Computed values

compound, symmetry, method, result
ordered Ta0.5Nb0.5W0.5Mo0.5, "F-43m, No. 216", AM05, unit cell volume (16 atoms) 261.4 Å³
Li3Bi-type Na3N, -, DFT (r2SCAN), cell volume V 227.7 Å³; number of formula units Z 4
Co2La, "I41/amd, No. 141", DFT (r2SCAN), unit cell volume (Z = 4) 233.6 Å³; volume per atom 19.47 Å³
In2NiS4, "C2/m, No. 12", rVV10, cell volume (14 atoms) 322.1 Å³
Na3I2Cl, "C2/c, No. 15", SevenNet-0 (machine-learned potential), unit cell volume (24 atoms) 738.3 Å³
Ru8CrTi3Zr12O4, "R-3m, No. 166", DFT (r2SCAN), cell volume (hexagonal axes) 1336 Å³; number of formula units Z 3
GaZnPd4P, "P4/mmm, No. 123", DFT (PBEsol), conventional cell volume (7 atoms) 101.1 Å³
CrB-type YSi, Cmcm, HSE06+D3, conventional cell volume (8 atoms) 164.6 Å³; volume per atom 20.57 Å³
IrTiO4, "I41md, No. 109", DFT (PBEsol), volume of the unit cell (Z = 4) 252.2 Å³
ordered Hf0.5Ti0.5O2, "I-4m2, No. 119", MACE-MPA-0 (machine-learned potential), unit cell volume (12 atoms) 156.2 Å³
TaP, P-6m2, PET-MAD-S 1.6 (machine-learned potential), unit-cell volume 31.42 Å³; number of formula units Z 1
Pb2CaBiBr2Cl, P4/mmm, LAK, conventional cell volume (7 atoms) 258.6 Å³; volume per atom 36.94 Å³
rock-salt EuTe, -, DFT (PBEsol), conventional cell volume 260.8 Å³; number of atoms in the cell 8; volume per atom 32.60 Å³
TaYBa2O6, "C2/m, No. 12", hybrid DFT (HSE06), volume of the conventional unit cell (20 atoms) 299.7 Å³
α-Al2Ca3N4, -, DFT (r2SCAN), volume of the unit cell 488.2 Å³; number of formula units Z 4
C6H7N3O, "C2/c, No. 15", r²SCAN+rVV10, unit cell volume (Z = 8) 1186 Å³; volume per atom 8.720 Å³
Al2MgSe2Te2, "C2, No. 5", hybrid DFT (HSE06), unit cell volume (Z = 2) 407.1 Å³
Pb2Y2Cs, "I4/mmm, No. 139", DFT (PBE), unit cell volume (10 atoms) 409.8 Å³; volume per atom 40.98 Å³
β-Ti, -, DFT (PBE), volume of the conventional unit cell (2 atoms) 34.50 Å³
LiGeBO4, "I-4, No. 82", DFT (r2SCAN), unit cell volume (14 atoms) 139.7 Å³
Au2P2S6, "C2/c, No. 15", LAK, volume of the unit cell 1188 Å³; number of formula units Z 4; volume per atom 29.71 Å³
ordered Sr0.75Ca0.25Te, "Cmmm, No. 65", hybrid DFT (HSE06), conventional cell volume 580.0 Å³; number of atoms in the cell 16; volume per atom 36.25 Å³
GeBiTe3, "P-31m, No. 162", MACE-MPA-0+D3(BJ) (machine-learned potential), conventional cell volume 323.7 Å³; number of formula units Z 2
Mn2BiCl, P4mm, vdW-DF-cx, unit-cell volume 89.98 Å³; number of atoms in the cell 4; volume per atom 22.49 Å³
Zr3SiO8, "P-43m, No. 215", PET-OMat-S+D3(BJ) (machine-learned potential), conventional cell volume 127.5 Å³; number of atoms in the cell 12
ZnSnSe2, "R3m, No. 160", DFT-LDA, "unit-cell volume (hexagonal axes, 12 atoms) 305.0 Å³; volume per atom 25.42 Å³"
Au3Li2Ce, "P4/mmm, No. 123", SevenNet-l3i5 (machine-learned potential), unit cell volume (6 atoms) 111.3 Å³
Zn2Co, C2/m, BEEF-vdW, unit cell volume (6 atoms) 78.25 Å³; volume per atom 13.04 Å³
Ba2BO6N, "Pmm2, No. 25", DFT (r2SCAN), conventional cell volume 132.8 Å³; number of atoms in the cell 10; volume per atom 13.28 Å³
Ir4Mg3Si, "I4/mmm, No. 139", DFT (r2SCAN), volume of the unit cell (16 atoms) 223.8 Å³
Hf7Mg2O16, "R-3, No. 148", DFT (PBEsol), unit-cell volume (hexagonal axes) 870.6 Å³; number of atoms in the cell 75; volume per atom 11.61 Å³
ZrCrN2, P-6m2, MACE-MPA-0 (machine-learned potential), unit cell volume 41.96 Å³; number of atoms in the cell 4; volume per atom 10.49 Å³